Computed values

compound  symmetry  case  functional  total releasable H2 content by weight [%]
Zr2HIBr5  #38  species: H2, start: crystal  optB86b-vdW  0.14